Computed values

| Compound | Space group | Method | Result |
|---|---|---|---|
| LaAcCu2Ge2 | P-3m1 | r²SCAN | energy above hull 1 meV/atom; cohesive energy 4.54 eV/atom; states at Fermi level 0.21 per eV per atom; unenhanced Sommerfeld coefficient 2.94 mJ/(mol K²); density 7.69 g/cm³; formation energy with spin-orbit coupling -0.712 eV/atom |
| ScRhAs | P-62m, hexagonal | r²SCAN | energy above hull 0.0 meV/atom; cohesive energy 5.32 eV/atom; states at Fermi level 0.66 per eV per atom; unenhanced Sommerfeld coefficient 4.68 mJ/(mol K²); density 7.55 g/cm³ |
| Ca2NiSn2 | Pmmn, orthorhombic | r²SCAN | energy above hull 0.0 meV/atom; cohesive energy 3.67 eV/atom; states at Fermi level 0.47 per eV per atom; unenhanced Sommerfeld coefficient 5.55 mJ/(mol K²); density 5.05 g/cm³; formation energy with spin-orbit coupling -0.603 eV/atom |
| NiPdGaAl | P4mm | r²SCAN | energy above hull 50 meV/atom; cohesive energy 4.41 eV/atom; states at Fermi level 0.34 per eV per atom; unenhanced Sommerfeld coefficient 3.20 mJ/(mol K²); density 8.31 g/cm³ |
| Zn15In | P-6m2, hexagonal | r²SCAN | energy above hull 45 meV/atom; cohesive energy 1.49 eV/atom; states at Fermi level 0.18 per eV per atom; unenhanced Sommerfeld coefficient 6.7 mJ/(mol K²); density 7.32 g/cm³ |
| VPt8Zn2 | C2/m, monoclinic | r²SCAN | energy above hull 78 meV/atom; cohesive energy 5.23 eV/atom; states at Fermi level 0.84 per eV per atom; unenhanced Sommerfeld coefficient 21.8 mJ/(mol K²); density 17.79 g/cm³; formation energy with spin-orbit coupling -0.389 eV/atom |
| Zr3Pt5 | P4/mmm, tetragonal | r²SCAN | energy above hull 36 meV/atom; cohesive energy 6.82 eV/atom; states at Fermi level 0.38 per eV per atom; unenhanced Sommerfeld coefficient 7.12 mJ/(mol K²); density 14.58 g/cm³; formation energy with spin-orbit coupling -1.102 eV/atom |
| SrRuPH | P4/nmm, tetragonal | r²SCAN | energy above hull 3 meV/atom; cohesive energy 4.39 eV/atom; states at Fermi level 0.22 per eV per atom; unenhanced Sommerfeld coefficient 2.12 mJ/(mol K²); density 5.32 g/cm³ |
| Ag3ZnGa2 | Pmmn | r²SCAN | energy above hull 39 meV/atom; cohesive energy 2.62 eV/atom; states at Fermi level 0.27 per eV per atom; unenhanced Sommerfeld coefficient 3.78 mJ/(mol K²); density 8.85 g/cm³ |
| KNp2S4 | P2/m | r2SCAN+rVV10 | energy above hull 54 meV/atom; cohesive energy 5.18 eV/atom; states at Fermi level 0.19 per eV per atom; unenhanced Sommerfeld coefficient 3.22 mJ/(mol K²); density 5.05 g/cm³; formation energy with spin-orbit coupling -1.859 eV/atom |
| Sc2MoFe3 | P63/mmc | r²SCAN | energy above hull 78 meV/atom; cohesive energy 4.66 eV/atom; states at Fermi level 0.84 per eV per atom; unenhanced Sommerfeld coefficient 11.94 mJ/(mol K²); density 6.36 g/cm³ |
| LaFeGeSi | P21/m | r²SCAN | energy above hull 15 meV/atom; cohesive energy 4.89 eV/atom; states at Fermi level 0.38 per eV per atom; unenhanced Sommerfeld coefficient 3.60 mJ/(mol K²); density 6.43 g/cm³ |